Computed values

| compound | space group | method | result | measured |
|---|---|---|---|---|
| LaSn₂Ge | P4/mmm | r2SCAN meta-GGA | rigidity modulus 31.8 GPa; Young's modulus 81.7 GPa; Poisson coefficient 0.28; density ρ 7.24 g/cm3; B 63.0 GPa; universal anisotropy factor AU 0.38 | - |
| MnPtSb | F4̄3m | r2SCAN meta-GGA | rigidity modulus 35 GPa; Young's modulus 96 GPa | - |
| UNi₂ | P6₃/mmc | r2SCAN meta-GGA | rigidity modulus 59.1 GPa; Young's modulus 156 GPa; Poisson coefficient 0.32; density ρ 13.8 g/cm3; B 147 GPa; universal anisotropy factor AU 0.08 | density 13.46 g/cm³ (C14) |
| La₂PdCuGe₄ | Amm2 | r2SCAN meta-GGA | rigidity modulus 44.4 GPa; Young's modulus 115 GPa; Poisson coefficient 0.29; density ρ 7.42 g/cm3; B 91.3 GPa; universal anisotropy factor AU 0.26 | - |
| Y₂Ir₃Ge₅ | Ibam | r2SCAN meta-GGA | rigidity modulus 57.0 GPa; Young's modulus 152 GPa; Poisson coefficient 0.33; density ρ 10.3 g/cm3; B 152 GPa; universal anisotropy factor AU 0.37 | - |
| aluminum monotelluride | C2/m | r²SCAN+rVV10 | rigidity modulus 12.8 GPa; Young's modulus 32.1 GPa; Poisson coefficient 0.25; density ρ 4.08 g/cm3; B 18.3 GPa; universal anisotropy factor AU 2.8 | - |
| LuGaO₃ | P6₃cm | r2SCAN meta-GGA | rigidity modulus 87 GPa; Young's modulus 225 GPa | - |
| Sc₂MgO | R3̄m | r2SCAN meta-GGA | rigidity modulus 42.3 GPa; Young's modulus 108 GPa; Poisson coefficient 0.28; density ρ 3.13 g/cm3; B 80.9 GPa; universal anisotropy factor AU 4.1 | - |
| La₇Ni₅In₆Ge₃ | P6̄ | r2SCAN meta-GGA | rigidity modulus 33.9 GPa; Young's modulus 88.2 GPa; Poisson coefficient 0.30; density ρ 7.40 g/cm3; B 73.9 GPa; universal anisotropy factor AU 0.24 | - |
| Ni4Rh3Ir | C2/m | r2SCAN meta-GGA | rigidity modulus 109 GPa; Young's modulus 283 GPa; Poisson coefficient 0.30; density ρ 12.2 g/cm3; B 234 GPa; universal anisotropy factor AU 0.48 | - |
| Nb₅CrMn₄ | P4/mmm | r2SCAN meta-GGA | rigidity modulus 97.7 GPa; Young's modulus 255 GPa; Poisson coefficient 0.31; density ρ 8.52 g/cm3; B 218 GPa; universal anisotropy factor AU 0.65 | - |
| Sr₃Cu₄Zn₂ | C2/m | r2SCAN meta-GGA | rigidity modulus 18.6 GPa; Young's modulus 49.3 GPa; Poisson coefficient 0.32; density ρ 5.17 g/cm3; B 45.3 GPa; universal anisotropy factor AU 0.14 | - |
| Ca₂IrB₁₀ | Pbam | r2SCAN meta-GGA | rigidity modulus 118 GPa; Young's modulus 288 GPa; Poisson coefficient 0.22; density ρ 4.63 g/cm3; B 173 GPa; universal anisotropy factor AU 0.68 | - |
| ScRhIrGa | F-43m | r2SCAN meta-GGA | rigidity modulus 95.2 GPa; Young's modulus 246 GPa; Poisson coefficient 0.29; density ρ 11.4 g/cm3; B 196 GPa; universal anisotropy factor AU 0.04 | - |
| GdMgPt | P-62m | r2SCAN meta-GGA | rigidity modulus 27.7 GPa; Young's modulus 75.3 GPa; Poisson coefficient 0.36; density ρ 9.66 g/cm3; B 88.4 GPa; universal anisotropy factor AU 0.56 | - |
| NiPd2Pt | P4mm | r2SCAN meta-GGA | rigidity modulus 81.0 GPa; Young's modulus 215 GPa; Poisson coefficient 0.33; density ρ 13.8 g/cm3; B 207 GPa; universal anisotropy factor AU 0.59 | - |
| MoAlP | I4mm | r2SCAN meta-GGA | rigidity modulus 150 GPa; Young's modulus 351 GPa; Poisson coefficient 0.17; density ρ 6.15 g/cm3; B 175 GPa; universal anisotropy factor AU 0.21 | - |
| AlCrSbO6 | P42nm | r2SCAN meta-GGA | rigidity modulus 112 GPa; Young's modulus 291 GPa | - |
| Fe4P3 | C2/m | r2SCAN meta-GGA | rigidity modulus 99.5 GPa; Young's modulus 249 GPa; Poisson coefficient 0.25; density ρ 6.42 g/cm3; B 164 GPa; universal anisotropy factor AU 0.49 | - |
| PuNi3-type YNi₃ | - | r2SCAN meta-GGA | rigidity modulus 60 GPa; Young's modulus 157 GPa | - |
| Fe₃CrV₄O₁₆ | C2 | r²SCAN+U | rigidity modulus 55.7 GPa; Young's modulus 149 GPa; Poisson coefficient 0.34; density ρ 3.90 g/cm3; B 149 GPa; universal anisotropy factor AU 0.51 | - |
| alpha-sodium ferrite | - | r²SCAN+U | rigidity modulus 81 GPa; Young's modulus 200 GPa | - |
| Pd₅GeAs | P4/mmm | r2SCAN meta-GGA | rigidity modulus 43.2 GPa; Young's modulus 119 GPa; Poisson coefficient 0.38; density ρ 10.4 g/cm3; B 165 GPa; universal anisotropy factor AU 0.36 | - |
| Li₂VCl₄ | Cmmm | r²SCAN+U | rigidity modulus 17.3 GPa; Young's modulus 42.8 GPa; Poisson coefficient 0.24; density ρ 2.52 g/cm3; B 26.8 GPa; universal anisotropy factor AU 0.23 | - |
| La₂AgO₄ | I4/mmm | r2SCAN meta-GGA | rigidity modulus 55.4 GPa; Young's modulus 146 GPa; Poisson coefficient 0.31; density ρ 7.00 g/cm3; B 125 GPa; universal anisotropy factor AU 1.8 | - |
| BaCr₂O₄ | Pmmn | r²SCAN+U | rigidity modulus 51 GPa; Young's modulus 135 GPa | - |
| MnTaO₃F | P1̄ | r²SCAN+U | rigidity modulus 44.9 GPa; Young's modulus 120 GPa; Poisson coefficient 0.34; density ρ 6.48 g/cm3; B 116 GPa; universal anisotropy factor AU 1.5 | - |
| La₂NiAu₂ | C2/m | r2SCAN meta-GGA | rigidity modulus 20.2 GPa; Young's modulus 55.5 GPa; Poisson coefficient 0.38; density ρ 10 g/cm3; B 74.7 GPa; universal anisotropy factor AU 0.42 | - |
| Zn₅Ga | Amm2 | r2SCAN meta-GGA | rigidity modulus 19.2 GPa; Young's modulus 52.7 GPa; Poisson coefficient 0.37; density ρ 7.22 g/cm3; B 57.2 GPa; universal anisotropy factor AU 2.6 | - |
| InGa5N6 | Pmc21 | r2SCAN meta-GGA | rigidity modulus 101 GPa; Young's modulus 256 GPa | - |
| CoNi | Pmma | r2SCAN meta-GGA | rigidity modulus 95 GPa | CoNi (fcc, Fm-3m): shear modulus 69.6 GPa |
| LaGaTe₂ | P2₁/m | r²SCAN+rVV10 | rigidity modulus 33 GPa; Young's modulus 81 GPa | - |